barium calcium manganese telluride (BaCaMnTe$_3$) (Pnma) was studied in r2SCAN+rVV10, where its rms displacement at 298 K (Mn, a) equals 0.118 Å, its rms displacement at 298 K (Mn, b) equals 0.119 Å, its rms displacement at 298 K (Mn, c) equals 0.122 Å, its rms displacement at 298 K (Te, a) equals 0.115 Å, its rms displacement at 298 K (Te, b) equals 0.129 Å and its rms displacement at 298 K (Te, c) equals 0.120 Å.
Within r2SCAN+rVV10, CrSbS$_4$ (C2/m) is found to have a rms displacement at 298 K (Cr, a) of 0.100 Å, a rms displacement at 298 K (Cr, b) of 0.075 Å, a rms displacement at 298 K (Cr, c) of 0.072 Å, a rms displacement at 298 K (Sb, a) of 0.110 Å, a rms displacement at 298 K (Sb, b) of 0.072 Å and a rms displacement at 298 K (Sb, c) of 0.075 Å.
Within r2SCAN+U, titanium vanadium oxide (TiVO$_4$) (Cm) is found to have a rms displacement at 298 K (O, a) of 0.077 Å, a rms displacement at 298 K (O, b) of 0.085 Å and a rms displacement at 298 K (O, c) of 0.084 Å.
SrHfF6 (P21/c) was studied in DFT-r2SCAN, where its rms displacement at 298 K (F, a) equals 0.162 Å, its rms displacement at 298 K (F, b) equals 0.165 Å and its rms displacement at 298 K (F, c) equals 0.130 Å.
Within DFT-r2SCAN, barium bismuth oxide (Ba$_2$Bi$_2$O$_5$) (P2$_1$/c) is found to have a rms displacement at 298 K (O, a) of 0.119 Å, a rms displacement at 298 K (O, b) of 0.122 Å and a rms displacement at 298 K (O, c) of 0.136 Å.
Within DFT-r2SCAN, HfZrSi$_2$O$_8$ (I$\bar{4}$m2) is found to have a rms displacement at 298 K (O, c) of 0.063 Å and a rms displacement at 298 K (O, perpendicular to c) of 0.076 Å.
strontium gallium hydride (SrGaH$_5$) (Pnma) was studied in DFT-r2SCAN, where its rms displacement at 298 K (Sr, a) equals 0.114 Å, its rms displacement at 298 K (Sr, b) equals 0.119 Å, its rms displacement at 298 K (Sr, c) equals 0.121 Å, its rms displacement at 298 K (Ga, a) equals 0.132 Å, its rms displacement at 298 K (Ga, b) equals 0.111 Å and its rms displacement at 298 K (Ga, c) equals 0.124 Å.
rubidium thorium sulfide (Rb$_2$Th$_2$S$_5$) (Cmce) was studied in r2SCAN+rVV10, where its rms displacement at 298 K (S, a) equals 0.102 Å, its rms displacement at 298 K (S, b) equals 0.102 Å and its rms displacement at 298 K (S, c) equals 0.101 Å.